SrZn (space group P6₃/mmc, hexagonal) was studied in r²SCAN+rVV10, where its net magnetic moment μ equals 0.03 μB/atom.